{"compound": "MnFe₄Ni₅", "space_group": "P2/m, No. 10", "method": "MACE-MPA-0 (machine-learned potential)", "conventional cell volume (10 atoms) [Å³]": 114.7, "volume per atom [Å³]": 11.47}
{"compound": "TiCo₂Hg", "space_group": "Fm3̄m, No. 225", "method": "DFT (PBE)", "unit cell volume (16 atoms) [Å³]": 222.5}
{"compound": "Cs₂Hf₂TaF₁₅", "space_group": "P4/m, No. 83", "method": "r2SCAN meta-GGA", "volume of the unit cell [Å³]": 486.8, "number of atoms in the cell": 20}
{"compound": "ZnSnN₂", "space_group": "R3m, No. 160", "method": "PET-OMat-S (machine-learned potential)", "volume of the conventional unit cell (hexagonal axes, 12 atoms) [Å³]": 168.5}
{"compound": "Nb₂CSb MAX phase", "method": "optB88-vdW", "unit cell volume [Å³]": 130.7, "number of atoms in the cell": 8}
{"compound": "NbMoO₂", "space_group": "Cmc2₁, No. 36", "method": "r2SCAN meta-GGA", "conventional cell volume [Å³]": 2040, "number of atoms in the cell": 160}
{"compound": "CaMgCl₄", "space_group": "C2/m, No. 12", "method": "PBE+D3(BJ)", "unit cell volume [Å³]": 298.2, "number of formula units Z": 2}
{"compound": "ReO₃", "space_group": "P6/mmm, No. 191", "method": "HSE06 hybrid DFT", "cell volume V (4 atoms) [Å³]": 40.31}